Calculated properties

With r²SCAN, we obtain for ZrTiO4 (space group P21212) a unit cell volume of 136.4 Å³ and a number of atoms in the cell of 12.
Calculations on C₅GePbSi₃ (space group #160) with PET-OMat-S (machine-learned potential) yield a unit cell volume (hexagonal axes) of 368.7 Å³ and a number of atoms in the cell of 30.
Calculations on C₂NTi₂V (space group #107) with PBEsol yield a unit-cell volume (12 atoms) of 111.6 Å³.
Calculations on Co₃GeSi₂ (space group #65) with PET-OMat-S (machine-learned potential) yield a volume of the unit cell (12 atoms) of 136.6 Å³.
With PET-OMAD-S (machine-learned potential), we obtain for Au₃BLa (space group #221) a unit cell volume (5 atoms) of 93.23 Å³.
With PBE+D3(BJ), we obtain for Ga₃InS₂Se₂ (space group #156) a unit cell volume of 193.8 Å³ and a number of formula units Z of 1.
With MACE-MPA-0+D3(BJ) (machine-learned potential), we obtain for delafossite silver indium oxide (space group #166) a cell volume V (hexagonal axes) of 181.7 Å³ and a number of atoms in the cell of 12.
Calculations on PbSi5N8 (space group R-3m) with PET-OMat-S (machine-learned potential) yield a volume of the conventional unit cell (hexagonal axes) of 403.9 Å³, a number of formula units Z of 3 and a volume per atom of 9.617 Å³.
Calculations on Sc3Si5 (space group P-62m) with PBEsol yield a unit cell volume (8 atoms) of 130.3 Å³.
With LDA, we obtain for Ru₃V₂ (space group #139) a cell volume (10 atoms) of 131.5 Å³.
Calculations on cubic scandium(III) nitride with LDA yield a unit cell volume (Z = 4) of 87.00 Å³ and a volume per atom of 10.87 Å³.
With PBE, we obtain for Al₂GaNP₂ (space group #156) a volume of the unit cell (Z = 1) of 105.9 Å³ and a volume per atom of 17.65 Å³.
With SevenNet-0+D3(BJ) (machine-learned potential), we obtain for lanthanum yttriate (space group #156) a volume of the unit cell (Z = 1) of 74.78 Å³.
With PBEsol, we obtain for sodium hexafluoroindate (space group #225) a volume of the conventional unit cell (40 atoms) of 605.5 Å³.
Calculations on PbPdF6 (space group R-3) with PBE yield a unit cell volume (hexagonal axes, 24 atoms) of 426.5 Å³.
With PBEsol, we obtain for silver(II) sulphate (space group #2) a cell volume V of 168.6 Å³, a number of atoms in the cell of 12 and a volume per atom of 14.05 Å³.